Formula; Space group; Functional; Static εr
Ba2MnO3; C2/c; r²SCAN+U and HSE06; 18